monoclinic Ba3In2Sn2 (C2/m)
functional: r2SCAN
CIELAB lightness L*: 72
colour parameter a*: -3
colour coordinate b*: 1
C* (CIELAB color): 3

rhombohedral hafnium(IV) sulfide (R-3m), (0001)-oriented surface, terminated by S over Hf, from the bulk band edges
functional: r2SCAN+rVV10
conduction band minimum below the vacuum level: 5.33 eV

CaFe4Ge6 (I-42m)
functional: r2SCAN
Fe–Ge nearest-neighbor distance: 2.32 Å
Ca–Ge nearest-neighbor distance: 3.09 Å

trigonal Al6P2AsSb3 (P3m1), on the lattice of Ga6P2AsSb3
functional: evGW0@r2SCAN
computed band gap: 1.14 eV

trigonal VRu3Ge2 (P-3m1), double counting: fixed, bands: r2scan, kelvin: 600
functional: r2SCAN+DMFT at 600 K with a fixed double counting, paramagnetic
energy gap from paramagnetic DMFT: 0.0 eV
maximum persistent local magnetic moment along one axis in the paramagnetic state (DMFT): 0.77 μ_B
largest single-axis instantaneous local moment from dynamical mean-field theory: 1.87 μ_B

trigonal CdTaSbO6 (P-31c)
functional: r2SCAN + SOC
hole-band spin splitting: 0.00 meV
spin-splitting coefficient α_VB: 0.00 eV Å
CB spin splitting: 0.00 meV
linear spin-splitting coefficient of the conduction band: 0.00 eV Å

C13H12N2O2 (P-1)
functional: r2SCAN+rVV10
nitrogen 2p occupation number per atom: 3.5
mean energy of the filled nitrogen 2p states measured from the valence band edge: -3.21 eV

Cs3SrCd2F9 (P-3m1)
functional: HSE06
computed band gap: 6.43 eV

Ga7BN8 (Cm)
functional: r2SCAN
nitrogen 2p occupation number per atom: 4.2
mean energy of the filled nitrogen 2p states measured from the valence band edge: -3.03 eV

Ta3Zn4 (I4/mmm)
functional: r2SCAN
Zn–Zn nearest-neighbor distance: 2.62 Å
Ta–Zn nearest-neighbor distance: 2.81 Å

monoclinic C9H12N4O (P21)
functional: r2SCAN+rVV10
H–O nearest-neighbor distance: 0.98 Å
H–N nearest-neighbor distance: 1.02 Å
C–H nearest-neighbor distance: 1.08 Å
C–N nearest-neighbor distance: 1.32 Å
C–C nearest-neighbor distance: 1.39 Å

Gd2Sn2O7 (Fd-3m)
functional: r2SCAN shifted to the HSE06 gap
photon energy at which the direct absorption coefficient reaches 10 μm⁻¹: 5.60 eV
α at 589 nm (direct transitions only): 0.00 per μm
ideal solar cell efficiency for a 0.5 μm thick absorber with direct absorption only: 0.0 %

Bi3AlO6 (Cmc21)
functional: r2SCAN
Kurtz–Perry effective second-harmonic generation coefficient d_KP: 5.01 pm/V
d_max for E(2ω) ∥ E(ω): 6.31 pm/V
Miller's delta: 0.053 pm/V

Zr2Re3Zn (R-3m), (01-15) surface
functional: r2SCAN
E_surf: 2.63 J/m^2

Ba4As2O(001) grown on monoclinic HfZrO4(001) [ferroelectric hafnia (100)]
functional: r2SCAN+rVV10
ideal work of separation (W_sep): 1.00 J/m^2
minimum interfacial distance: 2.64 Å
dipole-induced potential shift at the interface: -1.57 eV

tetragonal Mg3Pd12Cu (P4/mmm)
functional: r2SCAN
palladium 4d occupation number per atom: 9.4
Pd 4d-band center vs. E_F (occupied states): -2.60 eV
copper 3d occupation number per atom: 9.8
Cu 3d-band center vs. E_F (occupied states): -2.16 eV

Co4Ir (Imma)
functional: r2SCAN
absolute value of the spin moment μ_S at the Co site (SOC included): 2.03 μ_B
absolute value of the spin moment μ_S at the Ir site (SOC included): 0.73 μ_B
net spin moment μ_S from a spin-orbit calculation: 8.33 μB per formula unit

C4H6FKN2O6S (P-1)
functional: r2SCAN and r2SCAN+rVV10
total (electronic + ionic) dielectric constant: 4.5

Ga8N3As4Sb (P3m1)
functional: vdW-DF-C09
electronic DOS in a window of about ±0.4 eV centered on the Fermi energy: 0.119 states/eV per atom

P4/mmm MnPt(110) on Cmcm ScGe2(010)
functional: r2SCAN+rVV10
ideal work of separation (W_sep): 3.72 J/m^2
minimum interfacial distance: 2.66 Å
contact potential V_c: -0.521 eV

tetragonal Mn2FeRh9 (P4/mmm)
functional: r2SCAN
resistivity–mean free path product along the worst axis: 13.9 ×10⁻¹⁶ Ω m²

SrPt2Sb2 (P4/nmm), (100) surface, ending in SrPt2Sb2 over SrPt2Sb2
functional: r2SCAN
vacuum work function: 3.98 eV

Fe(110) on WO2(100) (tugarinovite structure)
functional: r2SCAN+rVV10
separation work: 2.63 J/m^2
adhesion energy W_ad (capped at twice the metal's surface energy): 2.63 J/m^2
wetting angle: 94 degrees
separation between the metal and substrate slabs: 1.66 Å

hexagonal trimagnesium dinitride (P63/mmc)
functional: r2SCAN
cell parameter a: 3.454 Å
lattice parameter c: 12.06 Å
ρ: 2.689 g/cm3
mean distance to the closest neighbouring atom: 2.064 Å
distance from nitrogen to the closest atom in its first coordination shell: 1.994 Å
longest N bond length in the first coordination shell: 2.212 Å
measured: Mg3N2 (cubic, Ia-3): density 2.71 g/cm³ (298 K)